Task: estimate the r²SCAN result for Sr2AgSn6 (Amm2, #38).
Answer: energy above hull (E_hull) 55 meV atom⁻¹, atomisation energy per atom 3.24 eV per atom, total density of states (TDOS) at EF 0.37 per eV per atom, unrenormalized Sommerfeld coefficient γ0 7.83 mJ/(mol K²), mass density 6.24 g/cm3 and energy of formation including the spin-orbit interaction -0.354 eV per atom

Q: What does r²SCAN give for RuCuSn4 (I4/mcm, #140)?
A: The energy above hull (E_hull) is 50 meV atom⁻¹, the atomisation energy per atom is 3.91 eV per atom, the total density of states (TDOS) at EF is 0.44 per eV per atom, the unrenormalized Sommerfeld coefficient γ0 is 6.24 mJ/(mol K²), the mass density is 8.78 g/cm3 and the energy of formation including the spin-orbit interaction is -0.039 eV per atom.

Task: estimate the r²SCAN result for Sc5P2 (P-1, #2).
Answer: energy above hull (E_hull) 25 meV atom⁻¹, atomisation energy per atom 4.84 eV per atom, total density of states (TDOS) at EF 0.72 per eV per atom, unrenormalized Sommerfeld coefficient γ0 11.97 mJ/(mol K²) and mass density 3.34 g/cm3

Task: estimate the r2SCAN+U result for CsFeIrO6 (P312).
Answer: energy above hull (E_hull) 141 meV atom⁻¹, total density of states (TDOS) at EF 0.24 per eV per atom, unrenormalized Sommerfeld coefficient γ0 4.95 mJ/(mol K²), mass density 5.10 g/cm3 and energy of formation including the spin-orbit interaction -1.082 eV per atom

Q: What does r²SCAN give for RhIrIn2 (Fm-3m, #225)?
A: The energy above hull (E_hull) is 49 meV atom⁻¹, the atomisation energy per atom is 4.67 eV per atom, the total density of states (TDOS) at EF is 0.57 per eV per atom, the unrenormalized Sommerfeld coefficient γ0 is 5.40 mJ/(mol K²), the mass density is 13.11 g/cm3 and the energy of formation including the spin-orbit interaction is -0.320 eV per atom.

Task: estimate the r²SCAN result for Sc2HfRh3 (P4/mmm).
Answer: energy above hull (E_hull) 11 meV atom⁻¹, atomisation energy per atom 6.14 eV per atom, total density of states (TDOS) at EF 0.66 per eV per atom, unrenormalized Sommerfeld coefficient γ0 9.36 mJ/(mol K²), mass density 9.46 g/cm3 and energy of formation including the spin-orbit interaction -1.022 eV per atom

Task: estimate the r²SCAN result for NiRu3P2 (Pmc21, #26).
Answer: energy above hull (E_hull) 112 meV atom⁻¹, atomisation energy per atom 5.47 eV per atom, total density of states (TDOS) at EF 0.77 per eV per atom, unrenormalized Sommerfeld coefficient γ0 10.92 mJ/(mol K²) and mass density 9.31 g/cm3

Task: estimate the r2SCAN+rVV10 result for Cs2PuI2Cl2 (I4/mmm, #139).
Answer: energy above hull (E_hull) 38 meV atom⁻¹, atomisation energy per atom 3.54 eV per atom, total density of states (TDOS) at EF 0.06 per eV per atom, unrenormalized Sommerfeld coefficient γ0 0.98 mJ/(mol K²), mass density 4.69 g/cm3 and energy of formation including the spin-orbit interaction -1.941 eV per atom

Q: What does r²SCAN give for Sr2Zn5In (Cmcm, #63)?
A: The energy above hull (E_hull) is 56 meV atom⁻¹, the atomisation energy per atom is 1.95 eV per atom, the total density of states (TDOS) at EF is 0.54 per eV per atom, the unrenormalized Sommerfeld coefficient γ0 is 10.16 mJ/(mol K²) and the mass density is 5.66 g/cm3.

Q: What does r²SCAN give for YPd4 (Imma)?
A: The energy above hull (E_hull) is 36 meV atom⁻¹, the atomisation energy per atom is 4.78 eV per atom, the total density of states (TDOS) at EF is 0.51 per eV per atom, the unrenormalized Sommerfeld coefficient γ0 is 6.05 mJ/(mol K²) and the mass density is 10.06 g/cm3.

Task: estimate the r²SCAN result for Sc6RhSb2 (P-62m).
Answer: energy above hull (E_hull) 13 meV atom⁻¹, atomisation energy per atom 4.69 eV per atom, total density of states (TDOS) at EF 0.57 per eV per atom, unrenormalized Sommerfeld coefficient γ0 11.97 mJ/(mol K²), mass density 5.09 g/cm3 and energy of formation including the spin-orbit interaction -0.830 eV per atom

Q: What does r²SCAN give for ScCu4Zn2Al (R-3m, #166)?
A: The energy above hull (E_hull) is 99 meV atom⁻¹, the atomisation energy per atom is 3.45 eV per atom, the total density of states (TDOS) at EF is 0.38 per eV per atom, the unrenormalized Sommerfeld coefficient γ0 is 7.20 mJ/(mol K²) and the mass density is 6.96 g/cm3.